Simulation summary

compound, space group, method, remark, result
ReMo2WSe8, P-6m2, PBE+D3(BJ), -, unit cell volume 234.3 Å³; number of formula units Z 1
VCoTe2, P-3m1, DFT-r2SCAN, -, unit cell volume (Z = 1) 83.04 Å³; volume per atom 20.76 Å³
CuPd2V, P4/mmm, DFT-PBEsol, -, unit cell volume (Z = 1) 53.31 Å³
Ga2Zr3, P4/mbm, DFT-PBEsol, -, unit cell volume (10 atoms) 193.8 Å³
Ir4Cs3P4, I4/mmm, r2SCAN+rVV10, -, unit cell volume 596.6 Å³; number of formula units Z 2
In3AuTi12, P4/mmm, DFT-r2SCAN, -, unit cell volume 292.3 Å³; number of formula units Z 1; volume per atom 18.27 Å³
CrNa2F4, P21/c, r2SCAN+U, -, unit cell volume (14 atoms) 177.0 Å³; volume per atom 12.64 Å³
Sc3YO6, Ibca, DFT-r2SCAN, -, unit cell volume (Z = 8) 1011 Å³
SrV2O6, C2/m, DFT-r2SCAN, -, unit cell volume 276.7 Å³; number of atoms in the cell 18
Ag2Y3Ce, P4/mmm, DFT-r2SCAN, -, unit cell volume 156.3 Å³; number of formula units Z 1; volume per atom 26.05 Å³
Nb4W2RhCu, R-3m, DFT-HSE06, -, "unit cell volume (hexagonal axes, Z = 3) 387.8 Å³; volume per atom 16.16 Å³"
Al2CuPt2Ir, P-4m2, DFT-PBEsol, -, unit cell volume (6 atoms) 99.76 Å³
Sr2AgAuO4, C2/m, MS-PBEl, -, unit cell volume 259.2 Å³; number of atoms in the cell 16
SnNH2F, P21/m, HSE06+D3, -, unit cell volume 116.4 Å³; number of formula units Z 2
Ge, Cmmm, AM05, -, unit cell volume 36.81 Å³; number of atoms in the cell 2
URu2Pt, P4/mmm, DFT-r2SCAN, -, unit cell volume (4 atoms) 64.28 Å³; volume per atom 16.07 Å³
LiNbO3-type manganese metastannate, -, SevenNet-l3i5 (machine-learned potential), -, unit cell volume (hexagonal axes) 369.8 Å³; number of atoms in the cell 30
CsCu3TiSe4, P2, r2SCAN+rVV10, -, unit cell volume 238.7 Å³; number of atoms in the cell 9
AlCu7, Fm-3m, rMS-RPBEl, -, unit cell volume 379.8 Å³; number of atoms in the cell 32
HfSc2N, R-3m, DFT-r2SCAN, -, unit cell volume (hexagonal axes) 425.5 Å³; number of atoms in the cell 24
Sr17Ta10S42, P1, r2SCAN+rVV10, -, unit cell volume 1772 Å³; number of formula units Z 1
Mo8C15O8N3Cl16, C2, r2SCAN+rVV10, -, unit cell volume (Z = 2) 1589 Å³
BaNaP, P-62m, PBE+D3, doubtful: the cell isn't fully relaxed, unit cell volume (9 atoms) 256.0 Å³
SnCa4SeS4, I4/m, DFT-r2SCAN, -, unit cell volume 482.8 Å³; number of atoms in the cell 20; volume per atom 24.14 Å³